Task: estimate the r2SCAN result for tetragonal Sr₂RuAgN [P4/mmm].
Answer: Sr 4d contribution to N(EF) in states per eV per Sr atom 0.35, Ru 4d contribution to N(EF) in states per eV per Ru atom 0.63, Ag 4d contribution to N(EF) in states per eV per Ag atom 0.015 and N 2p contribution to N(EF) in states per eV per N atom 0.18

Task: estimate the r2SCAN result for orthorhombic Ti₃Zn₂Al₂ [Immm].
Answer: Ti 3d contribution to N(EF) in states per eV per Ti atom 0.97, Zn 3d contribution to N(EF) in states per eV per Zn atom 0.015 and Al 3p contribution to N(EF) in states per eV per Al atom 0.14

Task: estimate the r2SCAN result for tetragonal Nd₂PdGa₁₂ [P4/nbm].
Answer: Nd 5d contribution to N(EF) in states per eV per Nd atom 0.37, Pd 4d contribution to N(EF) in states per eV per Pd atom 0.11, Ga 4s contribution to N(EF) in states per eV per Ga atom 0.056 and Ga 4p contribution to N(EF) in states per eV per Ga atom 0.16

Q: What does r2SCAN give for monoclinic Ru₆SiP₃ [P2₁/m]?
A: The Ru 4d contribution to N(EF) in states per eV per Ru atom is 0.90, the Si 3p contribution to N(EF) in states per eV per Si atom is 0.16 and the P 3p contribution to N(EF) in states per eV per P atom is 0.11.

Q: What does r2SCAN give for orthorhombic ScZnGe [Pnma]?
A: The Sc 3d contribution to N(EF) in states per eV per Sc atom is 1.36, the Zn 3d contribution to N(EF) in states per eV per Zn atom is 0.016, the Ge 4s contribution to N(EF) in states per eV per Ge atom is 0.013 and the Ge 4p contribution to N(EF) in states per eV per Ge atom is 0.12.

Task: estimate the r2SCAN result for monoclinic Ba₄Ag₅Au₂ [P2/m].
Answer: Ba 5d contribution to N(EF) in states per eV per Ba atom 0.33, Ag 4d contribution to N(EF) in states per eV per Ag atom 0.012 and Au 5d contribution to N(EF) in states per eV per Au atom 0.022

Task: estimate the r2SCAN result for tetragonal LaRh₂Zn₉ [I4₁/amd].
Answer: La 5d contribution to N(EF) in states per eV per La atom 1.02, La 4f contribution to N(EF) in states per eV per La atom 0.14, Rh 4d contribution to N(EF) in states per eV per Rh atom 0.50 and Zn 3d contribution to N(EF) in states per eV per Zn atom 0.010

Q: What does r2SCAN give for CoIn4 [Im-3m]?
A: The Co 3d contribution to N(EF) in states per eV per Co atom is 0.72, the In 5s contribution to N(EF) in states per eV per In atom is 0.057 and the In 5p contribution to N(EF) in states per eV per In atom is 0.34.

Task: estimate the r2SCAN result for tetragonal CaRhSn [P4/nmm].
Answer: Ca 3d contribution to N(EF) in states per eV per Ca atom 0.46, Rh 4d contribution to N(EF) in states per eV per Rh atom 0.60, Sn 5s contribution to N(EF) in states per eV per Sn atom 0.019 and Sn 5p contribution to N(EF) in states per eV per Sn atom 0.51

Task: estimate the r2SCAN result for La2IrCuSn4 [Amm2].
Answer: La 5d contribution to N(EF) in states per eV per La atom 0.45, La 4f contribution to N(EF) in states per eV per La atom 0.097, Ir 5d contribution to N(EF) in states per eV per Ir atom 0.36, Cu 3d contribution to N(EF) in states per eV per Cu atom 0.11, Sn 5s contribution to N(EF) in states per eV per Sn atom 0.045 and Sn 5p contribution to N(EF) in states per eV per Sn atom 0.26

Q: What does r2SCAN give for tetragonal Hf₂VGe₂ [P4/mbm]?
A: The Hf 5d contribution to N(EF) in states per eV per Hf atom is 0.53, the V 3d contribution to N(EF) in states per eV per V atom is 1.05, the Ge 4s contribution to N(EF) in states per eV per Ge atom is 0.007 and the Ge 4p contribution to N(EF) in states per eV per Ge atom is 0.068.

Q: What does r2SCAN give for hexagonal MgAg₆Al₆ [P6/mmm]?
A: The Ag 4d contribution to N(EF) in states per eV per Ag atom is 0.043 and the Al 3p contribution to N(EF) in states per eV per Al atom is 0.22.

Q: What does r2SCAN give for tetragonal BaMgZn₂Al [I4mm]?
A: The Ba 5d contribution to N(EF) in states per eV per Ba atom is 1.22, the Zn 3d contribution to N(EF) in states per eV per Zn atom is 0.007 and the Al 3p contribution to N(EF) in states per eV per Al atom is 0.59.

Q: What does r2SCAN give for hexagonal TiNiC [P6̄2m]?
A: The Ti 3d contribution to N(EF) in states per eV per Ti atom is 0.27, the Ni 3d contribution to N(EF) in states per eV per Ni atom is 0.30 and the C 2p contribution to N(EF) in states per eV per C atom is 0.094.

Task: estimate the r2SCAN result for tetragonal HfZn₁₂ [I4/mmm].
Answer: Hf 5d contribution to N(EF) in states per eV per Hf atom 1.02 and Zn 3d contribution to N(EF) in states per eV per Zn atom 0.007

Q: What does r2SCAN give for hexagonal Nb₂MnAl₃ [P6₃/mmc]?
A: The Nb 4d contribution to N(EF) in states per eV per Nb atom is 0.78, the Mn 3d contribution to N(EF) in states per eV per Mn atom is 0.83 and the Al 3p contribution to N(EF) in states per eV per Al atom is 0.14.

Task: estimate the r2SCAN result for rhombohedral Ca₃Ni₇Pt₂ [R3̄m].
Answer: Ca 3d contribution to N(EF) in states per eV per Ca atom 0.14, Ni 3d contribution to N(EF) in states per eV per Ni atom 0.70 and Pt 5d contribution to N(EF) in states per eV per Pt atom 0.36

Task: estimate the r2SCAN result for tetragonal Ba₂AuGa₄Al₃ [P4̄m2].
Answer: Ba 5d contribution to N(EF) in states per eV per Ba atom 0.36, Au 5d contribution to N(EF) in states per eV per Au atom 0.12, Ga 4s contribution to N(EF) in states per eV per Ga atom 0.050, Ga 4p contribution to N(EF) in states per eV per Ga atom 0.35 and Al 3p contribution to N(EF) in states per eV per Al atom 0.22

Task: estimate the r2SCAN result for Zr7Ni3 [P63mc].
Answer: Zr 4d contribution to N(EF) in states per eV per Zr atom 1.12 and Ni 3d contribution to N(EF) in states per eV per Ni atom 0.32

Task: estimate the r2SCAN result for tetragonal TiIr₄Zn₂Ga [P4/mmm].
Answer: Ti 3d contribution to N(EF) in states per eV per Ti atom 0.25, Ir 5d contribution to N(EF) in states per eV per Ir atom 0.20, Zn 3d contribution to N(EF) in states per eV per Zn atom 0.009, Ga 4s contribution to N(EF) in states per eV per Ga atom 0.010 and Ga 4p contribution to N(EF) in states per eV per Ga atom 0.064

Q: What does r2SCAN give for orthorhombic SrCoAl₂ [Cmcm]?
A: The Sr 4d contribution to N(EF) in states per eV per Sr atom is 0.31, the Co 3d contribution to N(EF) in states per eV per Co atom is 0.83 and the Al 3p contribution to N(EF) in states per eV per Al atom is 0.32.

Q: What does r2SCAN+rVV10 give for tetragonal ordered HgTe₀.₅Se₀.₂₅S₀.₂₅ [I4̄2m]?
A: The Hg 5d contribution to N(EF) in states per eV per Hg atom is 0.002, the Te 5s contribution to N(EF) in states per eV per Te atom is 0.00, the Te 5p contribution to N(EF) in states per eV per Te atom is 0.016, the Se 4p contribution to N(EF) in states per eV per Se atom is 0.009 and the S 3p contribution to N(EF) in states per eV per S atom is 0.009.

Task: estimate the r2SCAN result for ScMnNiSi2 [I-4m2].
Answer: Sc 3d contribution to N(EF) in states per eV per Sc atom 0.43, Mn 3d contribution to N(EF) in states per eV per Mn atom 0.73, Ni 3d contribution to N(EF) in states per eV per Ni atom 0.53 and Si 3p contribution to N(EF) in states per eV per Si atom 0.19

Task: estimate the r2SCAN result for monoclinic K₂UOs₃O₁₂ [C2].
Answer: U 6d contribution to N(EF) in states per eV per U atom 0.046, U 5f contribution to N(EF) in states per eV per U atom 0.34, Os 5d contribution to N(EF) in states per eV per Os atom 1.07 and O 2p contribution to N(EF) in states per eV per O atom 0.22

Task: estimate the r2SCAN result for orthorhombic Ag₄AuZn₂ [Pbam].
Answer: Ag 4d contribution to N(EF) in states per eV per Ag atom 0.037, Au 5d contribution to N(EF) in states per eV per Au atom 0.055 and Zn 3d contribution to N(EF) in states per eV per Zn atom 0.005

Q: What does r2SCAN give for monoclinic TaNb₂Pd₈ [C2/m]?
A: The Ta 5d contribution to N(EF) in states per eV per Ta atom is 0.84, the Nb 4d contribution to N(EF) in states per eV per Nb atom is 1.54 and the Pd 4d contribution to N(EF) in states per eV per Pd atom is 0.31.

Q: What does r2SCAN+rVV10 give for tetragonal CaIn₂Sb [I4̄m2]?
A: The Ca 3d contribution to N(EF) in states per eV per Ca atom is 0.32, the In 5s contribution to N(EF) in states per eV per In atom is 0.098, the In 5p contribution to N(EF) in states per eV per In atom is 0.21, the Sb 5s contribution to N(EF) in states per eV per Sb atom is 0.025 and the Sb 5p contribution to N(EF) in states per eV per Sb atom is 0.46.

Task: estimate the r2SCAN result for rutile-type rhodium(IV) oxide.
Answer: Rh 4d contribution to N(EF) in states per eV per Rh atom 0.65 and O 2p contribution to N(EF) in states per eV per O atom 0.32

Task: estimate the r2SCAN result for hexagonal Ag₆AuIn [P6̄m2].
Answer: Ag 4d contribution to N(EF) in states per eV per Ag atom 0.039, Au 5d contribution to N(EF) in states per eV per Au atom 0.061, In 5s contribution to N(EF) in states per eV per In atom 0.076 and In 5p contribution to N(EF) in states per eV per In atom 0.52

Q: What does r2SCAN give for hexagonal ZrTiGe [P6̄2m]?
A: The Zr 4d contribution to N(EF) in states per eV per Zr atom is 0.62, the Ti 3d contribution to N(EF) in states per eV per Ti atom is 0.85, the Ge 4s contribution to N(EF) in states per eV per Ge atom is 0.008 and the Ge 4p contribution to N(EF) in states per eV per Ge atom is 0.085.

Task: estimate the r2SCAN result for tetragonal EuCu₂Si₂ [I4/mmm].
Answer: Eu 5d contribution to N(EF) in states per eV per Eu atom 0.44, Eu 4f contribution to N(EF) in states per eV per Eu atom 1.41, Cu 3d contribution to N(EF) in states per eV per Cu atom 0.11 and Si 3p contribution to N(EF) in states per eV per Si atom 0.31

Q: What does r2SCAN give for hexagonal ScPd₃Ga₂ [P6₃/mmc]?
A: The Sc 3d contribution to N(EF) in states per eV per Sc atom is 0.64, the Pd 4d contribution to N(EF) in states per eV per Pd atom is 0.24, the Ga 4s contribution to N(EF) in states per eV per Ga atom is 0.062 and the Ga 4p contribution to N(EF) in states per eV per Ga atom is 0.34.